Crystal  Space group  Functional  Result
Ag2GeSeS2  Cmc21  r²SCAN  heat capacity at constant volume (50 K) 60.6 J/(mol K); heat capacity at constant volume (100 K) 97.8 J/(mol K); heat capacity at constant volume (200 K) 129.6 J/(mol K); heat capacity at constant volume (298 K) 139.8 J/(mol K); heat capacity at constant volume (600 K) 147.0 J/(mol K); heat capacity at constant volume (1000 K) 148.8 J/(mol K)
NiPt4Ag  P4/mmm  r²SCAN  energy above the convex hull 33 meV/atom; cohesive energy per atom 5.10 eV/atom; DOS(E_F) 0.63 per eV per atom; unrenormalized Sommerfeld coefficient γ_0 8.88 mJ/(mol K²); mass per unit volume 17.64 g/cc; formation energy per atom including spin-orbit coupling -0.051 eV/atom